Ruddlesden–Popper Sr3Ti2O7 / revPBE+D3 / unit cell volume (24 atoms) 310.1 Å³ / volume per atom 12.92 Å³
CaBi2 in Cmcm / r2SCAN / unit cell volume (Z = 4) 374.3 Å³ / volume per atom 31.19 Å³
LuAl2 in P6/mmm / r²SCAN+SOC / unit cell volume (3 atoms) 58.21 Å³
CrGeAl2 in I4/mmm / PBEsol / unit cell volume 114.2 Å³ / number of formula units Z 2
Bi4Se3O4 in Amm2 / r2SCAN / unit cell volume (22 atoms) 436.6 Å³
VCoSi in F-43m / r2SCAN / unit cell volume (Z = 4) 155.8 Å³
VNbO4 in C2/m / HSE06 / unit cell volume 304.6 Å³ / number of atoms in the cell 24
Zn2Hf2BiSb in Imma / PBEsol / unit cell volume 505.6 Å³ / number of formula units Z 4